First-principles data

Crystal  Space group  Method  Remark  Bulk modulus B$_{0}$ [GPa]  observed
UReB$_{4}$  Pbam  DFT (r2SCAN)  -  252  -
Sc2SiTe  P63/mmc  DFT (r2SCAN)  -  73  -
Li$_{2}$ZrN$_{2}$  P$\bar{3}$m1  DFT (r2SCAN)  -  143  -
SrRu2O6  P-31m  DFT (r2SCAN)  -  104  -
HfFeCoB$_{2}$  I$\bar{4}$m2  DFT (r2SCAN)  -  217  -
Na4Li8Sn3Sb  I4/mmm  DFT (r2SCAN)  -  28  -
Pb15Ti16ReO48  Cm  DFT (r2SCAN)  -  71  -
TiFe  Pm-3m  DFT (r2SCAN)  -  207  -
ZrMo$_{2}$ Laves phase  -  PET-OMat, Reuss's bound at 300 K, on a structure that the potential relaxed and DFT didn't  -  182  bulk modulus = 200.4 GPa
Cu$_{3}$SnO$_{5}$  P2$_{1}$2$_{1}$2$_{1}$  r2SCAN+U  -  151  -
Mn$_{3}$FePt$_{4}$  P4/mmm  DFT-PBEsol  not the ground state  178  -
MoAlB$_{4}$  Immm  DFT (r2SCAN)  -  255  -
Rb  Im-3m  DFT (r2SCAN)  -  3  bulk modulus = 2.61 GPa (isothermal, diamond anvil cell XRD)
KNdGeS$_{4}$  P2$_{1}$  r2SCAN+rVV10  -  27  -
Na$_{3}$BO$_{3}$  P2$_{1}$/c  DFT (r2SCAN)  -  57  -
Sr$_{3}$GdAl$_{8}$O$_{16}$  P2$_{1}$  DFT (r2SCAN)  -  95  -
C$_{3}$H$_{9}$Br$_{2}$ITe  C2/c  DFT-PBEsol  -  4  -
Y$_{2}$PdPtGa$_{4}$  Amm2  DFT (r2SCAN)  -  112  -
Ga$_{2}$Al$_{5}$InN$_{8}$  Pm  DFT-PBEsol  -  189  -
Ti$_{8}$Ni$_{3}$Ag  P4/mmm  PET-OMat-S (machine-learned potential)  -  128  -
Co3CuAl2  P4mm  hybrid DFT (HSE06)  doubtful: it relaxed to a cell whose proportions differ from the given one's by over 8%  120  -
AuSn$_{5}$Sb$_{4}$  I4/mmm  r2SCAN+rVV10  -  63  -
ScCrRh4Ga2  P4/mmm  DFT (r2SCAN)  -  193  -
IrCd$_{7}$In$_{16}$Ge$_{8}$As$_{32}$  Fmm2  r2SCAN+rVV10  -  61  -